Computed values

Task: estimate the MACE-MPA-0 (machine-learned potential) result for Sn3SiC4 [P-43m].
Answer: conventional cell volume (8 atoms) 118.2 Å³

Task: estimate the MACE-MPA-0 (machine-learned potential) result for SnPbGe4S2Te4 [Cm].
Answer: conventional cell volume 676.9 Å³, number of atoms in the cell 24 and volume per atom 28.20 Å³

Q: What does r2SCAN meta-GGA give for tetragonal NaRbSeO4 [I-4, #82]?
A: The conventional cell volume (Z = 2) is 303.5 Å³.

Q: What does r2SCAN meta-GGA give for CuSn2Te3 [Immm]?
A: The conventional cell volume (Z = 2) is 332.4 Å³.